DFT results

## Hf1 In1 K1 Te3 (P2_1/m, #11)
r2SCAN+rVV10 results
EFG tensor eigenvalue Vzz for K: -1.50 ×10²¹ V/m²
asymmetry parameter η of the K EFG tensor: 0.06
absolute value of the nuclear quadrupole coupling constant of potassium: 2.19 MHz
highest NQR transition frequency for K: 1.10 MHz
EFG tensor eigenvalue Vzz for In: -3.53 ×10²¹ V/m²
asymmetry parameter η of the In EFG tensor: 0.22

## In1 La3 (P6_3/mmc, #194)
r2SCAN meta-GGA results
EFG tensor eigenvalue Vzz for La: -6.40 ×10²¹ V/m²
asymmetry parameter η of the La EFG tensor: 0.71
absolute value of the nuclear quadrupole coupling constant of lanthanum: 31.9 MHz
highest NQR transition frequency for La: 6.47 MHz
EFG tensor eigenvalue Vzz for In: -1.45 ×10²¹ V/m²
asymmetry parameter η of the In EFG tensor: 0.00

## Mg1 O1 Zr3 (Cmcm, #63)
r2SCAN meta-GGA results
EFG tensor eigenvalue Vzz for Mg: 2.05 ×10²¹ V/m²
asymmetry parameter η of the Mg EFG tensor: 0.23
absolute value of the nuclear quadrupole coupling constant of magnesium: 9.86 MHz
highest NQR transition frequency for Mg: 2.93 MHz
EFG tensor eigenvalue Vzz for O: 1.20 ×10²¹ V/m²
asymmetry parameter η of the O EFG tensor: 0.48

## Cs3SnPSe7 (P-1)
r2SCAN+rVV10 results
EFG tensor eigenvalue Vzz for Sn: 11.9 ×10²¹ V/m²
asymmetry parameter η of the Sn EFG tensor: 1
EFG tensor eigenvalue Vzz for P: 2.95 ×10²¹ V/m²
asymmetry parameter η of the P EFG tensor: 0.46

## Co1 Ga1 In4 Y1 (P4/mmm, #123)
r2SCAN meta-GGA results
EFG tensor eigenvalue Vzz for In: 19.1 ×10²¹ V/m²
asymmetry parameter η of the In EFG tensor: 0.56
absolute value of the nuclear quadrupole coupling constant of indium: 357 MHz
highest NQR transition frequency for In: 58.0 MHz
EFG tensor eigenvalue Vzz for Ga: 5.90 ×10²¹ V/m²
asymmetry parameter η of the Ga EFG tensor: 0.00

## S4 Y2 Zn1 (Pnma, #62)
r2SCAN meta-GGA results
EFG tensor eigenvalue Vzz for Zn: -1.51 ×10²¹ V/m²
asymmetry parameter η of the Zn EFG tensor: 0.77
absolute value of the nuclear quadrupole coupling constant of zinc: 4.46 MHz
highest NQR transition frequency for Zn: 1.23 MHz

## Ca2 Ir1 O6 Sn1 (P2_1/c, #14)
r2SCAN meta-GGA results
EFG tensor eigenvalue Vzz for Ca: -2.59 ×10²¹ V/m²
asymmetry parameter η of the Ca EFG tensor: 0.01
absolute value of the nuclear quadrupole coupling constant of calcium: 2.56 MHz
highest NQR transition frequency for Ca: 0.548 MHz
EFG tensor eigenvalue Vzz for Sn: -4.11 ×10²¹ V/m²
asymmetry parameter η of the Sn EFG tensor: 0.82

## C10H12Cl2CuN4O2 (P-1, #2)
r2SCAN+rVV10 results
EFG tensor eigenvalue Vzz for Cu: -8.99 ×10²¹ V/m²
asymmetry parameter η of the Cu EFG tensor: 0.13
absolute value of the nuclear quadrupole coupling constant of copper: 47.8 MHz
highest NQR transition frequency for Cu: 24.0 MHz
EFG tensor eigenvalue Vzz for O: 16.8 ×10²¹ V/m²
asymmetry parameter η of the O EFG tensor: 0.56

## Ga6 Sn1 Te10 (C2, #5)
r2SCAN+rVV10 results
EFG tensor eigenvalue Vzz for Sn: 2.98 ×10²¹ V/m²
asymmetry parameter η of the Sn EFG tensor: 0.22

## Ba1 Br8 Cs6 (R-3, #148)
r2SCAN+rVV10 results
EFG tensor eigenvalue Vzz for Cs: 2.62 ×10²¹ V/m²
asymmetry parameter η of the Cs EFG tensor: 0.87
absolute value of the nuclear quadrupole coupling constant of cesium: 0.217 MHz
highest NQR transition frequency for Cs: 0.043 MHz
EFG tensor eigenvalue Vzz for Ba: 0.73 ×10²¹ V/m²
asymmetry parameter η of the Ba EFG tensor: 0.00

## AgF2 (argentic fluoride) (I4/mcm, #140)
r2SCAN meta-GGA results
EFG tensor eigenvalue Vzz for F: 18.0 ×10²¹ V/m²
asymmetry parameter η of the F EFG tensor: 0.25

## Al4 Cu4 La3 (I-43m, #217)
r2SCAN meta-GGA results
EFG tensor eigenvalue Vzz for La: -12.8 ×10²¹ V/m²
asymmetry parameter η of the La EFG tensor: 0.00
absolute value of the nuclear quadrupole coupling constant of lanthanum: 63.6 MHz
highest NQR transition frequency for La: 13.6 MHz
EFG tensor eigenvalue Vzz for Cu: -0.76 ×10²¹ V/m²
asymmetry parameter η of the Cu EFG tensor: 0.00

## As1 Pd2 Sb1 Sr1 (P4/nmm, #129)
r2SCAN meta-GGA results
EFG tensor eigenvalue Vzz for Sr: -0.33 ×10²¹ V/m²
asymmetry parameter η of the Sr EFG tensor: 0.00
absolute value of the nuclear quadrupole coupling constant of strontium: 2.45 MHz
highest NQR transition frequency for Sr: 0.409 MHz
EFG tensor eigenvalue Vzz for Sb: 5.19 ×10²¹ V/m²
asymmetry parameter η of the Sb EFG tensor: 0.00

## TiV3N4 (Pm-3m)
r2SCAN meta-GGA results
EFG tensor eigenvalue Vzz for Ti: -0.20 ×10²¹ V/m²
asymmetry parameter η of the Ti EFG tensor: 0.00
absolute value of the nuclear quadrupole coupling constant of titanium: 1.18 MHz
highest NQR transition frequency for Ti: 0.252 MHz
EFG tensor eigenvalue Vzz for V: -1.36 ×10²¹ V/m²
asymmetry parameter η of the V EFG tensor: 0.96

## Tl3Mn2HfTe6 (C2/m)
r2SCAN+rVV10 results
EFG tensor eigenvalue Vzz for Mn: -0.22 ×10²¹ V/m²
asymmetry parameter η of the Mn EFG tensor: 0.31
absolute value of the nuclear quadrupole coupling constant of manganese: 1.77 MHz
highest NQR transition frequency for Mn: 0.522 MHz
EFG tensor eigenvalue Vzz for Hf: 1.08 ×10²¹ V/m²
asymmetry parameter η of the Hf EFG tensor: 0.10

## AgInAl4Se8 (C2)
r2SCAN+rVV10 results
EFG tensor eigenvalue Vzz for Ag: -1.43 ×10²¹ V/m²
asymmetry parameter η of the Ag EFG tensor: 0.90
EFG tensor eigenvalue Vzz for In: 4.10 ×10²¹ V/m²
asymmetry parameter η of the In EFG tensor: 0.52
absolute value of the nuclear quadrupole coupling constant of indium: 76.5 MHz
highest NQR transition frequency for In: 12.5 MHz

## Li3Y2NpSe6 (C2/m)
r2SCAN meta-GGA results
EFG tensor eigenvalue Vzz for Y: 0.59 ×10²¹ V/m²
asymmetry parameter η of the Y EFG tensor: 0.10

## Sc5AsS5 (C2/m)
r2SCAN meta-GGA results
EFG tensor eigenvalue Vzz for As: -1.06 ×10²¹ V/m²
asymmetry parameter η of the As EFG tensor: 0.13
absolute value of the nuclear quadrupole coupling constant of arsenic: 8.01 MHz
highest NQR transition frequency for As: 4.01 MHz

## HfTi2AlC (P4/mmm)
r2SCAN meta-GGA results
EFG tensor eigenvalue Vzz for C: 0.33 ×10²¹ V/m²
asymmetry parameter η of the C EFG tensor: 0.00

## Bi2 Mn1 Ti4 (I4/mcm, #140)
r2SCAN meta-GGA results
EFG tensor eigenvalue Vzz for Ti: 2.05 ×10²¹ V/m²
asymmetry parameter η of the Ti EFG tensor: 0.09
absolute value of the nuclear quadrupole coupling constant of titanium: 12.3 MHz
highest NQR transition frequency for Ti: 2.63 MHz
EFG tensor eigenvalue Vzz for Mn: -1.33 ×10²¹ V/m²
asymmetry parameter η of the Mn EFG tensor: 0.00

## CoBr2·2H2O (C2/m)
r2SCAN+U+rVV10 results
EFG tensor eigenvalue Vzz for Br: -9.74 ×10²¹ V/m²
asymmetry parameter η of the Br EFG tensor: 0.50
absolute value of the nuclear quadrupole coupling constant of bromine: 72.7 MHz
highest NQR transition frequency for Br: 37.8 MHz

## C18H26F12HgN2P2S2 (P-1, #2)
r2SCAN+rVV10 results
EFG tensor eigenvalue Vzz for S: -20.9 ×10²¹ V/m²
asymmetry parameter η of the S EFG tensor: 0.67
absolute value of the nuclear quadrupole coupling constant of sulfur: 35.1 MHz
highest NQR transition frequency for S: 18.8 MHz

## Ba1 Cu2 P2 S6 (P-1, #2)
r2SCAN meta-GGA results
EFG tensor eigenvalue Vzz for Ba: -9.65 ×10²¹ V/m²
asymmetry parameter η of the Ba EFG tensor: 0.64
absolute value of the nuclear quadrupole coupling constant of barium: 55.1 MHz
highest NQR transition frequency for Ba: 29.4 MHz
EFG tensor eigenvalue Vzz for Cu: 2.80 ×10²¹ V/m²
asymmetry parameter η of the Cu EFG tensor: 0.59

## Ir3 Mn1 O12 Rb2 (R-3m, #166)
r2SCAN meta-GGA results
EFG tensor eigenvalue Vzz for Rb: 0.40 ×10²¹ V/m²
asymmetry parameter η of the Rb EFG tensor: 0.00
absolute value of the nuclear quadrupole coupling constant of rubidium: 1.30 MHz
highest NQR transition frequency for Rb: 0.649 MHz